Computed values

TlAuCl5 (P-1); r²SCAN+rVV10; theoretical energy band gap: 1.15 eV
Fe2Rh (Fd-3m); HSE06 hybrid DFT (remark: doubtful); heat of formation: -0.09 eV/atom
LaMnSe3 (#62); HSE06 hybrid DFT; theoretical band gap in one spin channel: 1.10 eV
Mg4Co7As6 (#229); r2SCAN meta-GGA; density of states at the Fermi level: 0.26 per eV per atom
UPd5Al2 (#139); r2SCAN meta-GGA; rigidity modulus: 52 GPa; Young's modulus E: 140 GPa
Mg2ScAlO5 (R3m); r2SCAN meta-GGA; bulk modulus B: 166 GPa
Sr2LaPaN4 (#10); r2SCAN meta-GGA; E_above_hull: 23 meV atom⁻¹; cohesive energy Ec: 5.61 eV/atom; crystal density: 7.03 g/cc; heat of formation with spin-orbit effects included: -1.494 eV/atom
CaPd2P2 (#129); r2SCAN meta-GGA; shortest Pd–P bond length: 2.35 Å; shortest Ca–P bond length: 3.18 Å
BaIr2In3 (#63); r2SCAN meta-GGA; rigidity modulus: 21.8 GPa; Young's modulus E: 60.0 GPa; Poisson's coefficient ν: 0.38; crystal density: 10.2 g/cc; modulus of hydrostatic compression: 71.7 GPa; universal elastic anisotropy index: 14
K3NiPd2O6 (#12); r²SCAN+U; valence band edge splitting ΔEv between spin channels: 1.53 eV; width of the fully spin-polarized energy window above the CBM: 0.27 eV
ZnScAlS4 (#74), at T = 300 K; r2SCAN meta-GGA; frequency at 50% cumulative lattice thermal conductivity: 50 cm^-1; frequency at 90% cumulative lattice thermal conductivity: 143 cm^-1
amorphous In65Ge22Hf13 oxide; r²SCAN+rVV10 (remark: a learned potential made the glass); harmonic specific heat at 100 K: 0.165 J g⁻¹ K⁻¹; harmonic specific heat at 150 K: 0.237 J g⁻¹ K⁻¹; harmonic specific heat at 200 K: 0.293 J g⁻¹ K⁻¹; harmonic specific heat at 250 K: 0.334 J g⁻¹ K⁻¹; harmonic specific heat at 300 K: 0.364 J g⁻¹ K⁻¹; harmonic specific heat at 400 K: 0.403 J g⁻¹ K⁻¹
C10H8Cl2N2O2 (#9); r²SCAN+rVV10; conduction-band effective mass: 3.10 m_e
Mn3InI8 (#166); r²SCAN+U+rVV10; Mn atomic magnetic moment μ(Mn): 4.63 Bohr magnetons; In atomic magnetic moment μ(In): -0.11 Bohr magnetons
La2Cd3Sn3 (#47); r2SCAN meta-GGA; mean atoms-in-molecules (AIM) basin volume for La: 23.4 Å3; mean atoms-in-molecules (AIM) basin volume for Cd: 25.1 Å3; mean atoms-in-molecules (AIM) basin volume for Sn: 30.5 Å3
Ti4N5 (#87); r2SCAN meta-GGA; magnetization M: 0.00 μB per atom